crystal, symmetry, case, functional, wavenumber below which vibrational modes carry 50% of the heat current [cm⁻¹], wavenumber below which vibrational modes carry 90% of the heat current [cm⁻¹]
NdSF, P4/nmm, at 300 K, r²SCAN, 67, 164